We ran r2SCAN+U on orthorhombic CuGeO₃ and found that its energy above the convex hull is 19 meV/atom and its crystallographic density Dx is 5.07 g/cm³. Experiment gives it a density of 5.11 g/cm³. We ran r2SCAN on L-FMg₂N and found that its energy above the convex hull is 4 meV/atom, its cohesive energy Ec is 4.29 eV atom⁻¹ and its crystallographic density Dx is 3.10 g/cm³. Measurements on it find a density of 3.07 g/cm³ (tetragonal, X-ray density, powder X-ray diffraction). We ran r2SCAN+U on FeO₆Sr₂Ta in #14 and found that its energy above the convex hull is 0.0 meV/atom, its crystallographic density Dx is 6.73 g/cm³ and its formation energy per atom including spin-orbit coupling is -3.021 eV atom⁻¹. We ran r2SCAN+U on BiV5O10 in P1 and found that its energy above the convex hull is 9 meV/atom, its crystallographic density Dx is 5.67 g/cm³ and its formation energy per atom including spin-orbit coupling is -2.324 eV atom⁻¹. We ran r2SCAN on Na₃ScSe₆Ti₂ in #12 and found that its energy above the convex hull is 10 meV/atom, its cohesive energy Ec is 4.18 eV atom⁻¹ and its crystallographic density Dx is 4.30 g/cm³. When Na₂Np₂S₆V in #12 is calculated with r2SCAN, the energy above the convex hull is 50 meV/atom, the cohesive energy Ec is 4.71 eV atom⁻¹, the crystallographic density Dx is 4.89 g/cm³ and the formation energy per atom including spin-orbit coupling is -1.682 eV atom⁻¹. When Sm10S19 in P42/n is calculated with r2SCAN (remark: 4f levels left out), the energy above the convex hull is 0.0 meV/atom and the crystallographic density Dx is 5.60 g/cm³. When C₁₉H₁₆FeOS in #1 is calculated with r2SCAN+rVV10, the energy above the convex hull is 226 meV/atom, the cohesive energy Ec is 5.13 eV atom⁻¹ and the crystallographic density Dx is 1.62 g/cm³.